Simulation summary

We ran r²SCAN on Ru2PdGa4 intermetallic (space group I4/mmm) and found that its hyperbolic bandwidth is 0.00 eV and its ⟨ε_2^inter⟩ (800–2500 nm) is 26.
We ran r2SCAN + SOC on electrons in Ba3Sc2O5Se (space group P4/mmm) and found that its maximum S²σ/τ at 300 K is 4.5 ×10¹⁰ W/(m K² s), its maximum S²σ/τ at 600 K is 14 ×10¹⁰ W/(m K² s) and its maximum S²σ/τ at 900 K is 23 ×10¹⁰ W/(m K² s).
We ran HSE06+BSE on a sheet of titanium chloride TiCl2 (space group R3m) (1 layer thick) and found that its electron–hole binding energy of the lowest direct excitonic state is 0.761 eV and its optical gap (lowest bright exciton) is 0.987 eV.
When SrMn(SeO4)2 (space group R-3) is calculated with r2SCAN+U, the V_zz at the Sr nucleus is -0.118 ×10²¹ V/m², the Sr quadrupolar asymmetry parameter η_Q is 0.00, the abs(C_Q) for Sr is 0.868 MHz, the highest pure quadrupole resonance frequency of strontium is 0.145 MHz, the V_zz at the Mn nucleus is -1.05 ×10²¹ V/m² and the Mn quadrupolar asymmetry parameter η_Q is 0.00.
We ran r2SCAN with HSE06 band edges on a nitrogen-for-oxygen substitution in bismuth titanium oxide Bi2Ti2O7 (space group C2/m) (Wyckoff 4i, at 0.39 0 0.77 in direct coordinates) (remark: further charges may be stable) and found that its ZPL of the conduction-band-to-defect transition (initial charge state 0) is 2.96 eV, its Franck–Condon shift for electron capture at charge 0 is 0.89 eV, its average phonon energy for electron capture in charge state 0 is 57 meV, its lower bound on the Huang–Rhys factor S for electron capture in charge state 0 is 15.7, its classical NMP barrier (e⁻ capture, initial charge state 0) is 1.20 eV and its peak emission energy E_em for electron capture at charge 0 (if radiative) is 2.07 eV.
When ThAuAl2 intermetallic (space group Cmcm) is calculated with r²SCAN, the formation energy is -0.70 eV per atom.
When Ni5RuZn4 intermetallic (space group P4/mmm) is calculated with r²SCAN, the d_NN(Ni–Zn) is 2.49 Å and the d_NN(Ni–Ru) is 2.55 Å.
We ran HSE06 + SOC on electrons in calcium vanadium oxide Ca2V2O7 (space group C2/m) and found that its 600 K Seebeck coefficient when doped to 1e+18 carriers per cubic centimeter is -769 μV K⁻¹, its 600 K Seebeck coefficient when doped to 1e+19 carriers per cubic centimeter is -570 μV K⁻¹, its 600 K Seebeck coefficient when doped to 1e+20 carriers per cubic centimeter is -373 μV K⁻¹ and its 600 K Seebeck coefficient when doped to 1e+21 carriers per cubic centimeter is -184 μV K⁻¹.
When MnAgZn3 intermetallic (space group Cmcm) is calculated with r²SCAN, the elastic stiffness constant C11 is 179 GPa, the elastic stiffness constant C12 is 43.8 GPa, the elastic stiffness constant C13 is 52.3 GPa, the elastic stiffness constant C22 is 190 GPa, the elastic stiffness constant C23 is 78.3 GPa and the elastic stiffness constant C33 is 182 GPa.
When a lanthanum vacancy defect in potassium lanthanum telluride KLaTe2 (space group R-3m) is calculated with r2SCAN+rVV10 with HSE06 band edges (remark: further charges may be stable), the unpaired-electron count n_unp at a net charge of +3 is 0.00, the unpaired-electron count n_unp at a net charge of +2 is 1, the unpaired-electron count n_unp at a net charge of +1 is 0.00, the unpaired-electron count n_unp at a net charge of -2 is 1 and the unpaired-electron count n_unp at a net charge of -3 is 0.00.
When a-Zr0.54Ta0.27Hf0.19O2.135 is calculated with r2SCAN+rVV10 (remark: a learned potential made the glass), the minimum thermal conductivity κ_min at 300 K from the Cahill model is 0.97 W m⁻¹ K⁻¹, the high-T Cahill-Watson-Pohl minimum thermal conductivity is 1.1 W m⁻¹ K⁻¹, the longitudinal sound speed c_L is 5.15 km/s and the S-wave velocity is 2.68 km/s.
We ran diffusion Monte Carlo on cohesion (with LDA's fixed nodes, against r2SCAN) on AlAsO4 (space group I-4) and found that its diffusion Monte Carlo correction to the cohesive energy is 0.05 eV per atom.
When the strontium gadolinium bismuth oxide Sr4GdBiO8 (space group P2/m) is calculated with r²SCAN, the E_hull is 47 meV atom⁻¹, the crystal binding energy relative to isolated atoms is 5.27 eV per atom, the density is 6.27 g/cc and the spin-orbit-corrected formation energy per atom is -2.647 eV per atom.
When Zr on Ho's site in PrHo3S6 (space group P21/m) (site 2e at 0.16 0.25 0.59, in the growth that favours it most) is calculated with r2SCAN with HSE06 band edges (remark: further charges may be stable), the defect formation energy at the valence band maximum (q = +1) is -1.52 eV and the defect formation energy at the valence band maximum (q = 0) is 0.23 eV.
We ran r²SCAN on La3AgSiS7 (space group P63) (remark: signs depend on the cell's orientation) and found that its Pockels coefficient r33 is -0.82 pm/V, its Pockels coefficient r51 is -0.28 pm/V, its Pockels coefficient r13 is -0.17 pm/V and its Pockels coefficient r41 is 0.09 pm/V.
We ran r²SCAN on the (110) surface of Ti5NbSb2 (space group P-4m2) (ending in 2 Ti over TiNb) and found that its workfunction is 3.42 eV.
We ran r2SCAN+rVV10 on the calcium bismuth sulfide Ca4BiS2 (space group Cmcm) and found that its Bi 6s orbital occupancy per atom is 1.8, its occupied Bi 6s band center relative to the valence band maximum is -10.53 eV, its Bi 6p orbital occupancy per atom is 4.9, its occupied Bi 6p band center relative to the valence band maximum is -1.96 eV, its S 3p orbital occupancy per atom is 5.4 and its occupied S 3p band center relative to the valence band maximum is -4.18 eV.
We ran r2SCAN+rVV10 on the (001) surface of AgSb2F12 (space group P-1) (top layer F, then F and SbF) (remark: The electron affinity lies outside the usual range, so it may be wrong) and found that its outward displacement of the outermost F atoms relative to the slab centre is 0.01 Å.
When the magnesium vanadium fluoride MgVF5 (space group P2_1/c) is calculated with r2SCAN+U shifted to the HSE06 gap, the static refractive index n(0) is 1.48, the high-frequency dielectric constant is 2.18, the n at 589 nm is 1.49, the optical birefringence (λ → ∞) is 0.050, the Δn at 589 nm is 0.052 and the Abbe number V_d is 62.
When the yttrium gallium nitride Y4Ga2N (space group I4/mmm) is calculated with r²SCAN, the Y 4d orbital occupancy per atom is 1.8, the DOS-weighted average of E − E_F over occupied Y 4d states is -1.92 eV, the Ga 4s orbital occupancy per atom is 1.2, the DOS-weighted average of E − E_F over occupied Ga 4s states is -5.91 eV, the Ga 4p orbital occupancy per atom is 2.6 and the DOS-weighted average of E − E_F over occupied Ga 4p states is -1.16 eV.
When the potassium lithium copper hydride K2LiCuH4 (space group Fddd) is calculated with r2SCAN shifted to the HSE06 gap, the static refractive index n(0) is 1.80, the high-frequency dielectric constant is 3.23, the n at 589 nm is 1.88, the optical birefringence (λ → ∞) is 0.101, the Δn at 589 nm is 0.140 and the Abbe number V_d is 13.
We ran r2SCAN+rVV10 on the tantalum hemicarbide (0001) [P-3m1]/zinc oxide (10-10) [P6_3mc] interface and found that its shortest distance across the interface is 2.02 Å and its interface dipole potential is 0.56 eV.
When Bi2SbTe3 (space group P-3m1) is calculated with r2SCAN+rVV10, the imaginary part of the interband dielectric function at 3 eV is 16 and the imaginary part of the interband dielectric function at 5 eV is 2.5.
We ran r2SCAN+rVV10 with HSE06 band edges on Tb on Ga's site in Ga2SbAs (space group I-42d) (in the growth that favours it most) and found that its defect formation energy at the valence band maximum (q = 0) is 2.38 eV and its defect formation energy at the valence band maximum (q = -1) is 4.15 eV.